Calculated properties

r2SCAN+rVV10 run on C6H10N4O8S2Zn (P-1, no. 2) finished: electron effective mass m_e* at 13° to [10−1] = 3.9 m₀, electron effective mass at 19° from the a axis = 7.2 m₀
r²SCAN run on Fr2WOCl5 (I4mm), (100) surface, 3.6 Å film finished: DOS near E_F (about ±0.2 eV) = 0.562 states/eV per atom
r²SCAN run on (10-10) CaZn2F6 surface (P-31m, no. 162), terminated by half a layer of CaF2, with Zn beneath, from the bulk band edges finished: surface ionization energy = 8.1 eV
r2SCAN + spin-orbit coupling run on Ni12CuGe3 (P4/mmm, no. 123) finished: orbital magnetic moment of copper with spins along c = 0.006 Bohr magnetons, μ_orb of Cu (spins ∥ a) = 0.004 Bohr magnetons